Simulation summary

Within DFT (r2SCAN), VMnRuIr in F-43m is found to have a largest spin moment within a sphere of 3.78 μB. Within r2SCAN+U+rVV10, Fr2MnCl6 in Fm-3m is found to have a largest spin moment within a sphere of 3.17 μB.